DFT results

crystal; space group; functional; total magnetic moment per formula unit [μB]
Ti2CuSb3; P-4m2; PBE; 0.00
Ca8Nb7SbO24(O2)4; P1; r2SCAN; 0.00